Calculated properties

| Crystal | Space group | Method | Convex hull distance ΔE_hull [meV/atom] | Cohesive energy per atom [eV/atom] | DOS at the Fermi level [per eV per atom] | γ_bare [mJ/(mol K²)] | ρ_calc [g/cm^3] | Formation energy per atom including spin-orbit coupling [eV/atom] |
|---|---|---|---|---|---|---|---|---|
| orthorhombic Mg5Rh6Sb | Immm | DFT (r2SCAN) | 0.0 | 4.25 | 0.30 | 8.6 | 7.95 | -0.597 |
| trigonal Zn2InSb2 | P-3m1 | r2SCAN+rVV10 | 68 | 2.36 | 0.32 | 3.80 | 6.63 | -0.035 |